First-principles data

- Mn₂Fe₃ (C2/c, #15): DFT-r2SCAN cell volume V (20 atoms) 265.6 Å³
- Al₆AsP₂Sb₃ (C2/m, #12): DFT-r2SCAN cell volume V (Z = 2) 478.9 Å³
- CoMn3B2 (Fmm2): DFT-PBE cell volume V (Z = 4) 211.3 Å³
- Mn₂Cu₅Zn (P4/mmm, #123): DFT-r2SCAN cell volume V 100.1 Å³, number of formula units Z 1
- Y₄Hf₃ (I4/mmm, #139): HSEsol (remark: doubtful: it relaxed to a cell whose proportions differ from the given one's by over 8%) cell volume V (14 atoms) 385.0 Å³, volume per atom 27.50 Å³
- ScCu₂GaO₄ (P2/m, #10): MACE-MPA-0 (machine-learned potential) cell volume V (8 atoms) 98.66 Å³, volume per atom 12.33 Å³
- P-phase NaNbO₃: r2SCAN+rVV10 cell volume V (Z = 8) 469.2 Å³
- Bi₂Se₃ (Pnma, #62): PET-OMat-S (machine-learned potential) cell volume V 606.0 Å³, number of atoms in the cell 20